Simulation summary

When Sb on Ge's site in K2GeSe3 (P-1) (in the growth that favours it most) is calculated with r2SCAN+rVV10 with HSE06 band edges, the formation energy with Fermi level at valence band top (charge +1) is -0.28 eV, the formation energy with Fermi level at valence band top (charge 0) is 0.81 eV and the formation energy with Fermi level at valence band top (charge -1) is 2.30 eV.
When O on N's site in Mg2GeSiN4 (Pmn21) (site 2a at 0 0.64 0.65, in the growth that favours it most) is calculated with r2SCAN with HSE06 band edges, the formation energy with Fermi level at valence band top (charge -1) is 5.88 eV.
We ran r2SCAN with HSE06 band edges on $\mathrm{Pm_{Dy}}$ in cubic Dy$_{2}$O$_{3}$ (position 24d, fractional coordinates 0.28, 0, 0.25, growth limit with the lowest E$_{form}$ for this defect) and found that its formation energy with Fermi level at valence band top (charge 0) is 0.01 eV, its formation energy with Fermi level at valence band top (charge -1) is 5.33 eV and its formation energy with Fermi level at valence band top (charge -2) is 11.11 eV.
We ran r2SCAN+rVV10 with HSE06 band edges on Al on Zn's site in Zn4TeSe3 (R3m) (site 3a at 0 0 0, in the growth that favours it most) and found that its formation energy with Fermi level at valence band top (charge +1) is -0.61 eV and its formation energy with Fermi level at valence band top (charge 0) is 0.89 eV.